compound & symmetry & theory & bulk modulus [GPa] \\
\hline
Ta2WTe6 & No. 12 & r2SCAN+rVV10 & 40 \\
CaGa3Ge & No. 8 & DFT-r2SCAN & 56 \\
Ti8IrPd3 & No. 123 & DFT-r2SCAN & 161 \\
CuAu2F12 & No. 15 & DFT-r2SCAN & 35 \\
MgCd2ZnO4 & Imma & DFT-r2SCAN & 161 \\
Nb2CoSi2 & No. 71 & DFT-r2SCAN & 215 \\
Rb8Ba6Lu6SnTe7O42 & No. 148 & DFT-r2SCAN & 142 \\
Sc2RuSnC & P4/mmm & DFT-r2SCAN & 137 \\